First-principles data

* In2Mo2O7(SeO3)2·H2O in C2/c: r2SCAN meta-GGA electron mass (at 9° from the normal to the bc plane) 3.4 m_e, electron mass (along b) 4.5 m_e, electron mass (at 9° from c) 6.5 m_e